r²SCAN+rVV10 and r²SCAN gives CsHg5Cl11 in C2/m a ν of the strongest IR band of 335 cm⁻¹, a maximum IR mode intensity of 449 km/mol, a total IR intensity of 1474 km/mol and a wavenumber of the highest-lying longitudinal polar phonon of 357 cm⁻¹.
DFT (r2SCAN) predicts that Ag2Al2Se3S in C2 has a ν of the strongest IR band of 420 cm⁻¹, a maximum IR mode intensity of 641 km/mol, a total IR intensity of 2331 km/mol and a wavenumber of the highest-lying longitudinal polar phonon of 457 cm⁻¹.
r²SCAN+U+rVV10 and HSE06 gives Rb3Ti2Cl9 in Cmc21 a ν of the strongest IR band of 349 cm⁻¹, a maximum IR mode intensity of 430 km/mol, a total IR intensity of 2537 km/mol and a wavenumber of the highest-lying longitudinal polar phonon of 390 cm⁻¹.
r²SCAN+U+rVV10 and HSE06 predicts that CsMnBr3 in P63/mmc has a ν of the strongest IR band of 190 cm⁻¹, a maximum IR mode intensity of 199 km/mol, a total IR intensity of 469 km/mol and a wavenumber of the highest-lying longitudinal polar phonon of 216 cm⁻¹.
DFT (r2SCAN) predicts that Hg2WO4 in C2/c has a ν of the strongest IR band of 573 cm⁻¹, a maximum IR mode intensity of 3152 km/mol, a total IR intensity of 7510 km/mol and a wavenumber of the highest-lying longitudinal polar phonon of 919 cm⁻¹.
DFT (r2SCAN) gives titanite-type CaAlTaO5 a ν of the strongest IR band of 563 cm⁻¹, a maximum IR mode intensity of 1423 km/mol, a total IR intensity of 8854 km/mol and a wavenumber of the highest-lying longitudinal polar phonon of 898 cm⁻¹.
r²SCAN+U and HSE06 gives Ca4Al3CrSiBO14 in P1 a ν of the strongest IR band of 732 cm⁻¹, a maximum IR mode intensity of 1399 km/mol, a total IR intensity of 17097 km/mol and a wavenumber of the highest-lying longitudinal polar phonon of 1109 cm⁻¹.
DFT (r2SCAN) gives LiBiPd2O4 in P4/nmm a ν of the strongest IR band of 554 cm⁻¹, a maximum IR mode intensity of 1541 km/mol, a total IR intensity of 3861 km/mol and a wavenumber of the highest-lying longitudinal polar phonon of 600 cm⁻¹.
PBEsol+U gives Y6IrO12 in R-3 a ν of the strongest IR band of 422 cm⁻¹, a maximum IR mode intensity of 3621 km/mol, a total IR intensity of 20420 km/mol and a wavenumber of the highest-lying longitudinal polar phonon of 655 cm⁻¹.
DFT (r2SCAN) gives KTbP4O12 in P21 a ν of the strongest IR band of 900 cm⁻¹, a maximum IR mode intensity of 1397 km/mol, a total IR intensity of 13187 km/mol and a wavenumber of the highest-lying longitudinal polar phonon of 1337 cm⁻¹.
r²SCAN+rVV10 and r²SCAN gives cubic Na3SbSe4 a ν of the strongest IR band of 157 cm⁻¹, a maximum IR mode intensity of 595 km/mol, a total IR intensity of 1242 km/mol and a wavenumber of the highest-lying longitudinal polar phonon of 267 cm⁻¹.
r²SCAN+rVV10 and r²SCAN predicts that Mg2TeS in I-42d has a ν of the strongest IR band of 295 cm⁻¹, a maximum IR mode intensity of 396 km/mol, a total IR intensity of 1395 km/mol and a wavenumber of the highest-lying longitudinal polar phonon of 387 cm⁻¹.
r²SCAN and HSE06 gives Zn2(O2)(SeO4)2 in P21/c a ν of the strongest IR band of 855 cm⁻¹, a maximum IR mode intensity of 1210 km/mol, a total IR intensity of 5252 km/mol and a wavenumber of the highest-lying longitudinal polar phonon of 990 cm⁻¹.
r²SCAN and HSE06 gives K2Cu3Ge5O14 in P-1 a ν of the strongest IR band of 758 cm⁻¹, a maximum IR mode intensity of 1816 km/mol, a total IR intensity of 12986 km/mol and a wavenumber of the highest-lying longitudinal polar phonon of 927 cm⁻¹.
DFT (r2SCAN) predicts that AuAl5S8 in F-43m has a ν of the strongest IR band of 364 cm⁻¹, a maximum IR mode intensity of 5939 km/mol, a total IR intensity of 8515 km/mol and a wavenumber of the highest-lying longitudinal polar phonon of 477 cm⁻¹.
DFT (r2SCAN) gives Ca3Al3SbSi2O14 in P321 a ν of the strongest IR band of 912 cm⁻¹, a maximum IR mode intensity of 2031 km/mol, a total IR intensity of 15414 km/mol and a wavenumber of the highest-lying longitudinal polar phonon of 1053 cm⁻¹.
r²SCAN+U and HSE06 gives BaV2O5 in Pmmn a ν of the strongest IR band of 556 cm⁻¹, a maximum IR mode intensity of 2043 km/mol, a total IR intensity of 6483 km/mol and a wavenumber of the highest-lying longitudinal polar phonon of 1006 cm⁻¹.
r²SCAN+U and HSE06 predicts that MgMnSiO4 olivine has a ν of the strongest IR band of 865 cm⁻¹, a maximum IR mode intensity of 741 km/mol, a total IR intensity of 4311 km/mol and a wavenumber of the highest-lying longitudinal polar phonon of 1055 cm⁻¹.
DFT (r2SCAN) predicts that perovskite CaZrS3 in Pnma has a ν of the strongest IR band of 121 cm⁻¹, a maximum IR mode intensity of 674 km/mol, a total IR intensity of 5448 km/mol and a wavenumber of the highest-lying longitudinal polar phonon of 397 cm⁻¹.
PBEsol+U gives Li8IrO6 in R-3 a ν of the strongest IR band of 563 cm⁻¹, a maximum IR mode intensity of 4282 km/mol, a total IR intensity of 8627 km/mol and a wavenumber of the highest-lying longitudinal polar phonon of 734 cm⁻¹.
r²SCAN+rVV10 and r²SCAN gives K3NbS4 in Pnma a ν of the strongest IR band of 440 cm⁻¹, a maximum IR mode intensity of 464 km/mol, a total IR intensity of 1767 km/mol and a wavenumber of the highest-lying longitudinal polar phonon of 472 cm⁻¹.
DFT (r2SCAN) gives Li2NbO3 in C2/m a ν of the strongest IR band of 254 cm⁻¹, a maximum IR mode intensity of 540 km/mol, a total IR intensity of 4857 km/mol and a wavenumber of the highest-lying longitudinal polar phonon of 763 cm⁻¹.
DFT (r2SCAN) predicts that La2OSeF2 in R-3m has a ν of the strongest IR band of 257 cm⁻¹, a maximum IR mode intensity of 1058 km/mol, a total IR intensity of 3233 km/mol and a wavenumber of the highest-lying longitudinal polar phonon of 536 cm⁻¹.
DFT (r2SCAN) predicts that ZnSnWO6 in P-31c has a ν of the strongest IR band of 643 cm⁻¹, a maximum IR mode intensity of 2217 km/mol, a total IR intensity of 11338 km/mol and a wavenumber of the highest-lying longitudinal polar phonon of 792 cm⁻¹.